| Formula | Space group | Functional | States at the Fermi level [per eV per atom] |
|---|---|---|---|
| Nb3TiC4 | #65 | r2SCAN | 0.36 |
| RhNi5Zr2 | #55 | r2SCAN | 0.50 |
| Mg8Ir2Sn | Immm | r2SCAN | 0.31 |
| Nb4BC2 | #63 | r2SCAN | 0.34 |
| Zr2RhB6 | Pbam | r2SCAN | 0.21 |
| Pd2Rh3V3 | #47 | r2SCAN | 0.78 |
| IrMnAsO6 | #163 | r2SCAN+U | 0.17 |
| Co9VTa2 | #123 | r2SCAN | 0.56 |
| Zn2NiCo | #65 | r2SCAN | 0.31 |
| Co3RuIr12 | P4/mmm | r2SCAN | 0.81 |
| Ca8Sb5Te | #82 | r2SCAN+rVV10 | 0.45 |
| FeY6Ge2 | #189 | r2SCAN | 0.48 |
| In2RuLa | #63 | r2SCAN | 0.40 |
| Pt4Ca3Ba2 | #14 | r2SCAN | 0.37 |
| PdBaO2 | #123 | r2SCAN | 0.38 |
| Ta3Si | #82 | r2SCAN | 0.53 |
| Pd2BaH4 | #88 | r2SCAN | 0.21 |
| Y2Rh2Zn | Immm | r2SCAN | 0.49 |
| Pd3Nb4Se12 | #12 | r2SCAN+rVV10 | 0.33 |
| CsCl-type BeRh | - | r2SCAN | 0.62 |
| Ir2Mg2P | #127 | r2SCAN | 0.47 |
| RuNi2MgC | #123 | r2SCAN | 0.12 |
| Ga5Nb2 | #127 | r2SCAN | 0.36 |
| Cd2BaLi2Ge2 | #166 | r2SCAN | 0.24 |